First-principles data

## Zr4CuAl7(110) in #10
r2SCAN results
surface energy σ: 1.97 J m-2

## delafossite CuInO2(01-12) in #166
r2SCAN results
surface energy σ: 0.80 J m-2

## Cu2Al2Te3S in C2, (001) surface
r2SCAN results
surface energy σ: 0.43 J m-2

## Mg2Pd3Sn(10-10) in #164, terminated by MgPd over PdSn
r2SCAN results
surface energy σ: 1.16 J m-2